formula; symmetry; theory; result
BeK₂O₂; P2₁/c, No. 14; an optimally tuned hybrid (PBE-based); "excess of the minimum direct energy gap over Eg as predicted by the optimally tuned hybrid 0.16 eV; tuned short-range Hartree–Fock exchange fraction 31.6 %; quadratic spread of the Wannier function used to tune the functional 1.72 Å²"
CuPt-ordered In₀.₅Ga₀.₅P; -; an optimally tuned hybrid (PBE-based, with a spin-orbit correction); excess of the minimum direct energy gap over Eg as predicted by the optimally tuned hybrid 0.00 eV
CdSc2O4; Fd-3m; an optimally tuned hybrid (PBE-based, with a spin-orbit correction); excess of the minimum direct energy gap over Eg as predicted by the optimally tuned hybrid 0.00 eV